SnSbO4 (Cmmm) was studied in r²SCAN, where its electron Frohlich coupling equals 1.56, its electron polaron binding equals 92 meV, its electron polaron mass equals 0.89 m_e, its hole Frohlich coupling equals 1.74, its hole polaron binding equals 102 meV and its hole polaron mass equals 0.96 m_e. Cu₂PdBa (R3m, no. 160) was studied in r²SCAN, where its quadrupole coupling size (Pd) equals 180 MHz and its highest NQR line (Pd) equals 54.0 MHz. SrSnSiS4 (P21/m) was studied in r²SCAN shifted to the HSE06 gap, where its refractive index at 589 nm (perpendicular to the bc plane) equals 2.54, its refractive index at 589 nm (along c) equals 2.65 and its refractive index at 589 nm (along b) equals 2.66. Within r²SCAN+rVV10, ZrVTe4 (C2/m) is found to have a nearest neighbours (V–Te) of 2.76 Å and a nearest neighbours (Zr–Te) of 2.86 Å.